tetragonal intermetallic Ca4ScZn5 (P4/mmm) by r2SCAN meta-GGA -> ΔE_hull 29 meV/atom, cohesive energy (E_coh) 2.23 eV atom⁻¹, DOS at the Fermi level 0.62 per eV per atom, bare Sommerfeld coefficient 14.7 mJ/(mol K²), ρ_calc 3.84 g cm⁻³
orthorhombic intermetallic V2Rh3 (Immm) by r2SCAN meta-GGA -> ΔE_hull 52 meV/atom, cohesive energy (E_coh) 5.52 eV atom⁻¹, DOS at the Fermi level 0.94 per eV per atom, bare Sommerfeld coefficient 11.15 mJ/(mol K²), ρ_calc 10.07 g cm⁻³